DFT results

Compound  Space group  Theory  ER of the wire-grid polarizer (WGP) at 365 nm [dB]  Wire-grid transmittance T at λ = 365 nm [%]
Pr2HgO2  I4/mmm  Meep, on r2SCAN  3.0  84